## intermetallic PdCo3Au3In5 (P3m1)
r2SCAN results
remark: another spin order may be lower
magnetic moment: 4.83 μB per formula unit

## BaLaRh2Si2 (barium lanthanum rhodium silicide) (Pmma)
r²SCAN+rVV10 results
magnetic moment: 0.00 μB per formula unit

## CaCu(SeO3)2 (calcium copper selenite) (C2/c)
r²SCAN+U results
magnetic moment: 0.00 μB per formula unit

## Co4Al3Si (cobalt aluminum silicide) (Im-3m)
r2SCAN results
remark: other calculations of this phase find no net moment
magnetic moment: 1.72 μB per formula unit

## intermetallic ThPdIn (P-62m)
r²SCAN+rVV10 results
magnetic moment: 0.00 μB per formula unit

## Nb3CrC4 (niobium chromium carbide) (Pm-3m)
LDA results
remark: another spin order may be lower
magnetic moment: 1.91 μB per formula unit

## Sc2Ti2O7 (C2/m)
r²SCAN+U results
magnetic moment: 0.00 μB per formula unit

## intermetallic Co2AgAl2 (C2/m)
LDA results
remark: another spin order may be lower
magnetic moment: 2.12 μB per formula unit